Calculated properties

P4/nmm ZrS(001) on P-31m Li2ZrF6(20-21) was studied in r²SCAN+rVV10 with HSE06 band edges (remark: this method failed a lab check: a barrier's change between two metals on one substrate), where its electron injection barrier equals 0.93 eV and its hole injection barrier equals 8.05 eV.